Computed values

When CdZn4Se4Te (space group R3m) (-1.6% biaxial strain in the (11-20) plane) is calculated with Stillinger-Weber (force field) (remark: without LO-TO splitting), the highest Γ-point phonon frequency is 332 cm-1. When Al$_{2}$In$_{2}$SbAs$_{3}$ (space group P-4m2, #115) is calculated with DFT-PBEsol, the compression modulus is 59 GPa. When Mn8N (space group Fm-3m) is calculated with MACE-MPA-0 (machine-learned potential), the average volume per atom is 10.8 Å3/atom. We ran DFT-r2SCAN on MgK$_{6}$Cl$_{8}$ (space group Fm-3m, #225) and found that its magnetic moment is 0.00 Bohr magnetons per atom.